Compound & Space group & Theory & Result \\
\hline
Rb3VO4 & I-42m & PBEsol & volume of the unit cell 356.2 Å³; number of atoms in the cell 16 \\
trigonal TaSiC$_{2}$ & P3m1 & PBEsol & cell volume (4 atoms) 48.81 Å³ \\
MnC3S & C2/m & r²SCAN & unit cell volume 310.6 Å³; number of atoms in the cell 20 \\
hexagonal MgHg$_{2}$Se$_{3}$ & P6$_{3}$mc & PBEsol & unit cell volume 335.9 Å³; number of atoms in the cell 12 \\
Rb2BaMgBi2 & Pmc21 & r2SCAN+rVV10 & cell volume V 468.4 Å³; number of formula units Z 2 \\
triclinic Li$_{2}$Cd$_{3}$B$_{2}$S$_{7}$ & P1 & r²SCAN & volume of the conventional unit cell 292.2 Å³; number of atoms in the cell 14; volume per atom 20.87 Å³ \\
monoclinic Zn$_{2}$P$_{2}$S$_{6}$ & C2/m & RPBE & unit cell volume (20 atoms) 531.4 Å³ \\
rhombohedral SrGeH$_{6}$ & R-3m & SOGGA & unit cell volume (hexagonal axes, Z = 3) 236.2 Å³; volume per atom 9.842 Å³ \\